Calculated properties

| crystal | symmetry | theory | largest electrons' part of the Pockels coefficient [pm/V] |
|---|---|---|---|
| Ba₂Cu₂TeSF₂ | P4mm | r2SCAN meta-GGA | 0.70 |